DFT results

NiAu₃ (space group P4/mmm) (-1.5% (001) biaxial strain) was studied in DFT (PBEsol), where its lowest Γ-point phonon frequency excluding acoustic modes (imaginary reported as negative) equals 69.19 cm^-1.
TiNi4Ge5 (space group P4/mmm) was studied in PET-OMat-S (machine-learned potential), where its lowest Γ-point phonon frequency excluding acoustic modes (imaginary reported as negative) equals -25.91 cm^-1.
Cs₂AgAuTe₂ (space group P6̄m2) (-1% axial strain in the [0001] direction) was studied in DFT (PBEsol), where its lowest Γ-point phonon frequency excluding acoustic modes (imaginary reported as negative) equals 32.15 cm^-1.
FrK₃I₄ (space group Cmmm) was studied in r2SCAN+D3(BJ)-ATM, where its lowest Γ-point phonon frequency excluding acoustic modes (imaginary reported as negative) equals 23.81 cm^-1, its direction-averaged optical dielectric constant equals 2.765 and its direction-averaged n(0) equals 1.663.
scheelite-type ZrGeO₄ (+1.6% biaxial strain in (100), no Poisson relaxation) was studied in DFT (r2SCAN), where its lowest Γ-point phonon frequency excluding acoustic modes (imaginary reported as negative) equals 163.7 cm^-1.
Within WC, NiSn (space group P6₃/mmc) (-0.75% axial strain in the [0001] direction) is found to have a lowest Γ-point phonon frequency excluding acoustic modes (imaginary reported as negative) of 145.7 cm^-1.
UAl3 (space group Pm-3m) (+0.75% uniaxial strain along [001]) was studied in SevenNet-0 (machine-learned potential) (remark: not the ground state), where its lowest Γ-point phonon frequency excluding acoustic modes (imaginary reported as negative) equals 122.8 cm^-1.
Within DFT (r2SCAN), FeNi2Te4 (space group C2/m) (+3% biaxial strain in the (001) plane) is found to have a lowest Γ-point phonon frequency excluding acoustic modes (imaginary reported as negative) of 49.75 cm^-1.